Simulation summary

TiSi2O6 (C2) was studied in r2SCAN meta-GGA, where its unit-cell volume equals 257.4 Å³, its number of atoms in the cell equals 18 and its volume per atom equals 14.30 Å³. Within r2SCAN meta-GGA, CsNiPd4As3 (Cmcm) is found to have a unit-cell volume (36 atoms) of 675.0 Å³. Within r2SCAN meta-GGA, GaNpO4(OH)2 (P-1) is found to have a unit-cell volume (10 atoms) of 105.7 Å³. Within PET-OMAD-S (machine-learned potential), ZrVC2 (R-3m) is found to have a unit-cell volume (hexagonal axes, Z = 3) of 127.1 Å³.